Calculated properties

LDA+U gives trigonal UCu2As2 (P-3m1) a computed band gap of 0.00 eV.